Calculated properties

With PET-MAD-S 1.6 (machine-learned potential), we obtain for WSiC2 in P3m1 a volume of the conventional unit cell (8 atoms) of 91.31 Å³.
With r²SCAN, we obtain for Co2Be in I4/mmm a volume of the conventional unit cell (Z = 2) of 56.34 Å³ and a volume per atom of 9.390 Å³.
Calculations on LiIn in Pm-3m with PBE yield a volume of the conventional unit cell (2 atoms) of 40.13 Å³.
With r²SCAN, we obtain for WRe2Si5 in P4/mmm a volume of the conventional unit cell of 105.0 Å³ and a number of atoms in the cell of 8.
Calculations on MoSi2-type Ti2Pd with PBE yield a volume of the conventional unit cell of 97.20 Å³ and a number of atoms in the cell of 6.
With PBEsol, we obtain for spinel Y2CdS4 a volume of the conventional unit cell (Z = 8) of 1381 Å³ and a volume per atom of 24.66 Å³.
With r²SCAN, we obtain for antimony(III) oxyfluoride in Pna2_1 a volume of the conventional unit cell of 214.4 Å³ and a number of atoms in the cell of 12.
Calculations on Hg3Zn3SeTe5 in P3m1 with MACE-MPA-0+D3(BJ) (machine-learned potential) yield a volume of the conventional unit cell (Z = 1) of 370.3 Å³ and a volume per atom of 30.86 Å³.
Calculations on cadmium antimonide in P2_1/c with r²SCAN yield a volume of the conventional unit cell (8 atoms) of 250.3 Å³.
With PBEsol, we obtain for Al4N3Sb in Pm a volume of the conventional unit cell of 120.7 Å³ and a number of atoms in the cell of 8.
With MACE-MPA-0 (machine-learned potential), we obtain for PdAu8 in I4/mmm a volume of the conventional unit cell of 319.1 Å³ and a number of atoms in the cell of 18.
Calculations on AuAgO2 in R-3m with LDA yield a volume of the conventional unit cell (hexagonal axes) of 175.7 Å³ and a number of atoms in the cell of 12.
Calculations on Y5Ge3 in P6_3/mcm with r²SCAN yield a volume of the conventional unit cell (16 atoms) of 402.7 Å³ and a volume per atom of 25.17 Å³.
Calculations on CaBi2TiO6 in R3 with MS1 yield a volume of the conventional unit cell (hexagonal axes, Z = 3) of 429.6 Å³.
With r²SCAN, we obtain for L12 VPt3 a volume of the conventional unit cell (4 atoms) of 59.26 Å³.
Calculations on Zr5MnGe3 in P-62m with r²SCAN yield a volume of the conventional unit cell (18 atoms) of 341.3 Å³.
With HISS, we obtain for AuAlSnS4 in I-4 a volume of the conventional unit cell (Z = 2) of 328.7 Å³.
With MS1, we obtain for FeSbAs in Pmn2_1 a volume of the conventional unit cell (6 atoms) of 102.9 Å³ and a volume per atom of 17.14 Å³.
Calculations on Au4Ag4Ge in I4/mmm with HSE12s yield a volume of the conventional unit cell (18 atoms) of 317.8 Å³.
Calculations on rock-salt VN in Fm-3m with RPBE yield a volume of the conventional unit cell (Z = 4) of 70.89 Å³.
With r2SCAN+SOC, we obtain for BaCa2Sn in Cmcm a volume of the conventional unit cell of 640.1 Å³ and a number of formula units Z of 4.
With SevenNet-l3i5 (machine-learned potential), we obtain for Pt3Se2 in R32 a volume of the conventional unit cell (hexagonal axes) of 285.4 Å³ and a number of formula units Z of 3.
Calculations on RhAl3 in Pm-3m with r²SCAN yield a volume of the conventional unit cell of 56.84 Å³, a number of formula units Z of 1 and a volume per atom of 14.21 Å³.
Calculations on FePtPdNi in Pmmm with PBEsol yield a volume of the conventional unit cell of 52.48 Å³, a number of formula units Z of 1 and a volume per atom of 13.12 Å³.